Calculated properties

[r²SCAN] Cr2UO6 (space group P-31m, No. 162): antiferromagnetic-to-paramagnetic transition temperature = 113 K, mean-field estimate of the ordering temperature = 255 K, paramagnetic Curie–Weiss temperature = -217 K, bandwidth of the spin-wave dispersion = 46 meV, maximum magnon velocity = 15 km s⁻¹, minimum spin-wave velocity = 2.0 km s⁻¹
[r²SCAN+rVV10] Cs3RbRh2O6 (space group C2/m, No. 12): antiferromagnetic-to-paramagnetic transition temperature = 2.9 K, mean-field estimate of the ordering temperature = 3.9 K, paramagnetic Curie–Weiss temperature = 1.1 K, bandwidth of the spin-wave dispersion = 3.6 meV, maximum magnon velocity = 0.70 km s⁻¹, minimum spin-wave velocity = 0.44 km s⁻¹